DFT results

TiSiC2 [P6_3mc] (biaxial ε∥ = -3%, (10-10) plane) was studied in PBEsol on HSE06 bands+SOC, where its μh (300 K, directional average) equals 192.3 cm² V⁻¹ s⁻¹, its in-plane averaged hole mobility μh (strained plane, T = 300 K) equals 203.0 cm² V⁻¹ s⁻¹ and its 300 K hole mobility in the direction normal to the strained plane equals 170.9 cm² V⁻¹ s⁻¹.